{"formula": "BaCuP", "sg": "P63/mmc", "xc": "PBEsol+D3(BJ)", "unit cell volume (Z = 2) [Å³]": 130.2}
{"formula": "DyGaO3", "sg": "R3c, rhombohedral", "xc": "MACE-MPA-0 (machine-learned potential)", "cell volume V (hexagonal axes, Z = 6) [Å³]": 350.7}
{"formula": "Zn3Ge5As8", "sg": "P-4", "xc": "r2SCAN meta-GGA", "unit-cell volume [Å³]": 374.9, "number of atoms in the cell": 16}
{"formula": "MgTi2N3", "sg": "Immm, orthorhombic", "xc": "r2SCAN meta-GGA", "unit cell volume (Z = 2) [Å³]": 114.5}
{"formula": "La36Mo5SeO72", "sg": "P-1, triclinic", "xc": "r2SCAN meta-GGA", "unit cell volume [Å³]": 1819, "number of atoms in the cell": 114, "volume per atom [Å³]": 15.96}
{"formula": "Y2Ge3N4O3", "sg": "P-421m, tetragonal", "xc": "HSE06 hybrid DFT", "volume of the conventional unit cell (24 atoms) [Å³]": 311.4, "volume per atom [Å³]": 12.98}
{"formula": "LiIrSn2", "sg": "P-3m1, trigonal", "xc": "r2SCAN+rVV10", "unit cell volume (4 atoms) [Å³]": 83.00, "volume per atom [Å³]": 20.75}
{"formula": "MnFeO(AsO4)", "sg": "C2/c, monoclinic", "xc": "r2SCAN+U", "conventional cell volume (32 atoms) [Å³]": 392.6}
{"formula": "CdHgSe2", "sg": "P4/mmm, tetragonal", "xc": "r2SCAN meta-GGA", "cell volume [Å³]": 281.8, "number of formula units Z": 3}
{"formula": "Sc2In2As3F3", "sg": "C2", "xc": "r2SCAN meta-GGA", "volume of the unit cell [Å³]": 439.0, "number of atoms in the cell": 20, "volume per atom [Å³]": 21.95}
{"formula": "ScMn2Sn2", "sg": "I4/mmm, tetragonal", "xc": "r2SCAN meta-GGA", "unit cell volume [Å³]": 213.1, "number of atoms in the cell": 10}
{"formula": "cubic Rb3Bi", "sg": "Fm-3m, cubic", "xc": "RPBE", "cell volume V (Z = 4) [Å³]": 817.6}
{"formula": "CoWOF6", "sg": "Imm2, orthorhombic", "xc": "DFT (PBE)", "volume of the unit cell [Å³]": 528.1, "number of formula units Z": 4, "volume per atom [Å³]": 14.67}
{"formula": "SnZn4O5", "sg": "R3m", "xc": "MACE-MPA-0 (machine-learned potential)", "unit cell volume (hexagonal axes) [Å³]": 404.8, "number of atoms in the cell": 30}
{"formula": "S2Cl2·H2O", "sg": "P21, monoclinic", "xc": "r2SCAN+D4", "conventional cell volume [Å³]": 281.7, "number of formula units Z": 2, "volume per atom [Å³]": 20.12}
{"formula": "Co6AgAl", "sg": "R-3m", "xc": "r2SCAN meta-GGA", "volume of the unit cell (hexagonal axes) [Å³]": 291.4, "number of formula units Z": 3}
{"formula": "Ni7Pb", "sg": "Fm-3m", "xc": "PET-OMat-S (machine-learned potential)", "cell volume [Å³]": 393.5, "number of formula units Z": 4}
{"formula": "ZrNb2Ti3Ge2Si", "sg": "Amm2, orthorhombic", "xc": "DFT (PBEsol)", "volume of the conventional unit cell [Å³]": 294.5, "number of formula units Z": 2}
{"formula": "Sc2InN3", "sg": "I4/mmm, tetragonal", "xc": "DFT (PBE)", "cell volume V [Å³]": 144.1, "number of atoms in the cell": 12, "volume per atom [Å³]": 12.01}
{"formula": "TeS3", "sg": "R-3c, rhombohedral", "xc": "optB88-vdW", "conventional cell volume (hexagonal axes, Z = 6) [Å³]": 527.9}
{"formula": "KRhO2", "sg": "P-3m1", "xc": "r2SCAN meta-GGA", "unit-cell volume (Z = 1) [Å³]": 51.42}
{"formula": "PdTe2O5", "sg": "C2/c, monoclinic", "xc": "HSE06+D3", "volume of the conventional unit cell [Å³]": 456.3, "number of formula units Z": 4, "volume per atom [Å³]": 14.26}
{"formula": "CoNi2Pd3", "sg": "R32, rhombohedral", "xc": "EAM (force field)", "cell volume V (hexagonal axes) [Å³]": 238.3, "number of formula units Z": 3}
{"formula": "Sr3La2Ge3", "sg": "P63/mcm, hexagonal", "xc": "r2SCAN meta-GGA", "unit cell volume (16 atoms) [Å³]": 524.5}
{"formula": "Ga5PAs4", "sg": "R-3m", "xc": "GFN1-xTB (tight binding)", "unit-cell volume (hexagonal axes) [Å³]": 580.9, "number of formula units Z": 3, "volume per atom [Å³]": 19.36}
{"formula": "Mo4S6TeSe", "sg": "Pm, monoclinic", "xc": "r2SCAN+D3(BJ)", "unit-cell volume [Å³]": 228.5, "number of formula units Z": 1}
{"formula": "Sr2CaSn2", "sg": "P4/mbm, tetragonal", "xc": "r2SCAN meta-GGA", "cell volume [Å³]": 353.6, "number of atoms in the cell": 10, "volume per atom [Å³]": 35.36}
{"formula": "Zr3TiFe8", "sg": "R3m, rhombohedral", "xc": "r2SCAN meta-GGA", "volume of the conventional unit cell (hexagonal axes) [Å³]": 522.7, "number of formula units Z": 3}
{"formula": "BaTa6O16", "sg": "Amm2, orthorhombic", "xc": "r2SCAN meta-GGA", "unit cell volume [Å³]": 603.5, "number of formula units Z": 2}
{"formula": "Ca3PIBr2", "sg": "P4/mmm, tetragonal", "xc": "SevenNet-0 (machine-learned potential)", "unit-cell volume [Å³]": 218.3, "number of formula units Z": 1}
{"formula": "wurtzite ZnS", "sg": "P63mc, hexagonal", "xc": "CHGNet 0.3.0 (machine-learned potential)", "unit cell volume [Å³]": 81.13, "number of formula units Z": 2}
{"formula": "Ag2ZnSiTe4", "sg": "I-4, tetragonal", "xc": "HSE06 hybrid DFT", "volume of the unit cell (16 atoms) [Å³]": 481.4}